Computed values

When cubic silver tetracyanoborate [P4̄3m] is calculated with DFT (PBEsol), the volume of the unit cell (10 atoms) is 183.7 Å³.